DFT results

crystal	space group	system	functional	result
indium phosphide (InP)	P4/nmm	two-dimensional (2D) nanosheet, 2 ML	PBE+D3(BJ)	cleavage energy 0.9 J/m2
rhombohedral perovskite potassium niobate	-	-	GW (G0W0 from PBE)	theoretical smallest direct gap 4.824 eV